Simulation summary

- CaSnO$_3$ [Pnma, no. 62]: r2SCAN+rVV10 unit cell volume (20 atoms) 245.4 Å³, volume per atom 12.27 Å³
- UPtSn [F-43m, no. 216]: r2SCAN+rVV10 unit cell volume 292.2 Å³, number of atoms in the cell 12, volume per atom 24.35 Å³
- TiRh [P4/mmm]: PBEsol unit cell volume (2 atoms) 28.88 Å³
- Ac2RuPtGe2 [Imm2]: r²SCAN unit cell volume (Z = 2) 293.2 Å³
- Sc2PtCu2 [I4/mmm]: PET-MAD-S 1.6 (machine-learned potential) unit cell volume (10 atoms) 159.8 Å³, volume per atom 15.98 Å³
- SnSiO3 [R3m]: r²SCAN unit cell volume (hexagonal axes) 152.4 Å³, number of atoms in the cell 15
- La3Cd5In [P-62m]: PBEsol unit cell volume (Z = 1) 230.9 Å³, volume per atom 25.66 Å³
- Na$_4$Ce$_3$MnSe$_8$ [R-3m, no. 166]: r2SCAN+rVV10 unit cell volume (hexagonal axes, Z = 3) 1237 Å³, volume per atom 25.78 Å³
- BaSn$_2$S$_3$ [Cmcm, no. 63]: PBEsol unit cell volume (Z = 4) 698.7 Å³, volume per atom 29.11 Å³
- ZnSO$_4$ [I-4, no. 82]: HSE06 unit cell volume 190.1 Å³, number of atoms in the cell 12, volume per atom 15.84 Å³
- HgGa$_4$P$_4$Se [R3m, no. 160]: PBEsol unit cell volume (hexagonal axes, 30 atoms) 644.2 Å³
- As$_2$Se$_3$ [P2$_1$/m, no. 11]: r2SCAN+rVV10 unit cell volume (40 atoms) 956.0 Å³
- MgO: r²SCAN unit cell volume 74.32 Å³, number of atoms in the cell 8
- BiNb$_3$(PO$_4$)$_6$ [R3, no. 146]: r²SCAN unit cell volume (hexagonal axes) 1492 Å³, number of atoms in the cell 102
- cubic MnV$_2$O$_4$: SCAN unit cell volume 605.9 Å³, number of atoms in the cell 56
- Sr$_3$Li$_2$Zn$_2$Sb$_4$ [P-3m1, no. 164]: PBEsol unit cell volume (11 atoms) 295.3 Å³